According to r2SCAN, BaNbO3F (Cmc2_1) has a magnetic moment of 0.00 μB/formula unit.